Computed values

formula  symmetry  case  method  remark  result
Sr₂Te₂S₅  P1̄  -  r²SCAN+rVV10  -  energy above the hull (EAH) 86 meV per atom; atomisation energy per atom 3.75 eV/atom; ρ_calc 3.97 g cm⁻³; heat of formation with spin-orbit effects included -1.050 eV/atom
Sc₃PdCu₂In₃  P6̄2m  -  r²SCAN  -  Sc-3d N(EF) per eV per Sc atom 0.82; Pd-4d N(EF) per eV per Pd atom 0.13; Cu-3d N(EF) per eV per Cu atom 0.081; In-5s N(EF) per eV per In atom 0.023; In-5p N(EF) per eV per In atom 0.32
La₂MnO₅  P2₁/c  -  r²SCAN+U  -  electron effective mass along c 0.33 m_e; electron effective mass along b 3.4 m_e; conduction-band effective mass along the bc-plane normal 23 m_e
MnGa2S4  C2/c  -  r²SCAN  -  single-axis rms displacement u_rms (Mn, 0 K) 0.054 Å; single-axis rms displacement u_rms (Ga, 0 K) 0.044 Å; single-axis rms displacement u_rms (S, 0 K) 0.053 Å
a-Ag₁₅Te₂₅Se₆₀  -  -  r²SCAN+rVV10  a learned potential made the glass; this method failed its lab check; its conductivities tend to be low  AF thermal conductivity at 600 K 0.163 W/m-K
SrSb₂F₁₂  P1̄  -  r²SCAN+rVV10  -  formation enthalpy -2.9 eV/atom
Hf₄Ti₂Si₃Ge  Amm2  -  GGA-PBEsol  -  bulk modulus B 151 GPa
CaIn₂As₂O₇  R32  -  r²SCAN  -  V/N 18 Å³/atom
LaRhC₂  P4₁  -  r²SCAN  -  shear modulus 57 GPa; tensile modulus 153 GPa
CsRbOsF₆  P312  -  r²SCAN shifted to the HSE06 gap  -  no(589 nm) 1.46; RI at 589 nm (along c) 1.45
CuMg2GaS4  I-42m  -  HSE  -  theoretical band gap 3.0 eV
RhNiSi₂  P4mm  Co_Ni, 12.5% Co-doped  optPBE-vdW  -  DOS near EF (about ±0.4 eV) 0.457 states/eV per atom